Calculated properties

Within r2SCAN, Rb$_4$PbPa$_3$O$_{12}$ (space group Im$\bar{3}$m) is found to have a magnetisation of 0.035 T and a spin polarisation at Fermi level of -77 %.
MnGa$_2$AlSe$_6$ (space group C2/c) was studied in r2SCAN, where its field gradient Vzz (Mn) equals -0.33 ×10²¹ V/m², its field gradient's asymmetry (Mn) equals 0.43, its quadrupole coupling size (Mn) equals 2.63 MHz, its highest NQR line (Mn) equals 0.763 MHz, its field gradient Vzz (Ga) equals -2.51 ×10²¹ V/m² and its field gradient's asymmetry (Ga) equals 0.95.
Within r2SCAN, Pd$_3$Au$_2$Ga (space group Cmmm) is found to have a resistivity times mean free path along worst axis of 25.1 ×10⁻¹⁶ Ω m².
Within HSE06+SOC, electrons in LaBi3S6 (space group P21/m) is found to have a Seebeck coefficient at 600 K (doping 1e+18 per cm³) of -584 μV/K, a Seebeck coefficient at 600 K (doping 1e+19 per cm³) of -387 μV/K, a Seebeck coefficient at 600 K (doping 1e+20 per cm³) of -197 μV/K and a Seebeck coefficient at 600 K (doping 1e+21 per cm³) of -29 μV/K.
Within r2SCAN, Sr$_2$CaWO$_6$ (space group P2$_1$/c) is found to have a formation energy of -3.06 eV/atom.
Holes in SrZr(BO3)2 (space group R-3) was studied in HSE06+SOC, where its highest power factor over relaxation time (300 K) equals 19 ×10¹⁰ W/(m K² s), its highest power factor over relaxation time (600 K) equals 25 ×10¹⁰ W/(m K² s) and its highest power factor over relaxation time (900 K) equals 24 ×10¹⁰ W/(m K² s).
Within r2SCAN, PbCdO$_3$ (space group Pnma) is found to have a formation energy of -1.10 eV/atom.
Within r2SCAN, LiAu$_4$Al (space group C2/m) is found to have a states at Fermi level with spin-orbit coupling of 0.25 per eV per atom.